Simulation summary

Q: What does r²SCAN give for AuFO (space group R-3)?
A: The isochoric specific heat at 298 K is 0.252 J/(g K).

Task: estimate the r²SCAN result for 15R-SZn (space group R3m) (uniaxial [11-20] strain of +2.4%).
Answer: energy relative to the unstrained cell 3.266 meV/atom and uniaxial stress, positive in tension 2.213 GPa

Q: What does r2SCAN0+SOC give for Cd4HgSeTe4 (space group I-4) (uniaxial [110] strain of +2.4%)?
A: The volume is 34 Å³ per atom.

Q: What does r2SCAN+U+rVV10 give for H10N4NiO8S2 (space group P-1)?
A: The distance to the next valence band of its spin is 0.28 eV.

Q: What does r2SCAN with HSE06 band edges give for Vac(Te) in Nb3Sb2Te5 (space group I-43m) (crystallographic site 8c, frac. coords. [0.34, 0.34, 0.34])?
A: The zero phonon line (electron capture at charge +1) is 0.68 eV, the relaxation energy (electron capture at charge +1) is 0.03 eV, the emission peak if radiative (electron capture at charge +1) is 0.65 eV and the emission width at 300 K (electron capture at charge +1) is 0.09 eV.

Q: What does r2SCAN+U shifted to the HSE06 gap give for Ni3O12SrTi4 (space group Im-3)?
A: The onset of direct absorption at 10 per μm is 3.84 eV, the direct absorption at 589 nm is 0.00 per μm and the efficiency of an ideal solar cell 0.5 μm thick by direct absorption is 2.4 %.

Q: What does PBEsol give for Au3SnSr (space group P4/nmm)?
A: The energy of formation is -0.5 eV per atom.

Task: estimate the HSE06 result for LiLuPtSn (space group F-43m).
Answer: calculated band gap 1.0 eV

Q: What does PBEsol give for PbV3 (space group Pm-3n) (keeping the V3Pt lattice)?
A: The lowest optical phonon at the zone centre (negative if imaginary) is 89.69 cm⁻¹.

Task: estimate the r²SCAN result for GeLa4P2Se (space group P-1).
Answer: volume 29 Å³ per atom

Task: estimate the r2SCAN+rVV10 result for K2NdPmTe4 (space group P2/m).
Answer: volume 37 Å³ per atom

Q: What does M11 give for Zn4In2AsPN8 (space group Pm)?
A: The calculated smallest direct gap is 8.201 eV.

Task: estimate the PBEsol result for Cu2O4Sr (space group I4_1/a).
Answer: energy of formation -1.3 eV per atom

Q: What does HSE06 give for Mn2NbO24P6V3 (space group P1)?
A: The calculated least direct gap is 2.69 eV.

Task: estimate the LDA result for In3Ni12Sn (space group P4/mmm).
Answer: net moment 0.1 μB per atom

Task: estimate the r²SCAN result for CSrZn (space group C2/m).
Answer: field gradient Vzz (Sr) -5.23 ×10²¹ V/m², field gradient's asymmetry (Sr) 0.51, quadrupole coupling size (Sr) 38.6 MHz, highest NQR line (Sr) 6.29 MHz, field gradient Vzz (Zn) 1.72 ×10²¹ V/m² and field gradient's asymmetry (Zn) 0.88